| compound | symmetry | method | result |
|---|---|---|---|
| TiFe4Ni15 | P4/mmm, no. 123 | r2SCAN meta-GGA | resistivity × MFP, worst axis 26.0 ×10⁻¹⁶ Ω m²; transport spin polarisation 52 % |
| Ca2Ni3CuSi4 | P-4m2, no. 115 | r2SCAN meta-GGA | resistivity × MFP, worst axis 21.4 ×10⁻¹⁶ Ω m² |
| Mg2AgGa | P4/mmm, no. 123 | r2SCAN meta-GGA | resistivity × MFP, worst axis 9.96 ×10⁻¹⁶ Ω m² |
| Sr2PtCuGa4 | Amm2, no. 38 | r2SCAN meta-GGA | resistivity × MFP, worst axis 20.7 ×10⁻¹⁶ Ω m² |